HSE06 run on ordered Mg0.5Zn0.5LaIn (Cmcm, no. 63) finished: calculated energy band gap = 0.00 eV
DD-RSH-CAM with spin-orbit coupling run on BaLu2Hf4S12 (Cmcm) finished: calculated energy band gap = 2.91 eV
HSE06 run on CSe3Ti3 (P2_1/m, no. 11) finished: calculated energy band gap = 0.00 eV
HSE06 run on HfO4Sn2 (P4_2/mbc, no. 135) finished: calculated energy band gap = 2.71 eV
HSE06 run on Heusler Ru2SnTi finished: calculated energy band gap = 0.67 eV
HSE06 run on Li2LaLuPd2Sn2 (P-4m2) finished: calculated energy band gap = 0.06 eV
PBEsol run on Al3CuRh4 (R-3m, no. 166), +1% [1-100] uniaxial strain finished: calculated energy band gap = 0.00 eV
HSE06 run on C7H5BF2O3 (P2_1/c, no. 14) finished: calculated energy band gap = 3.40 eV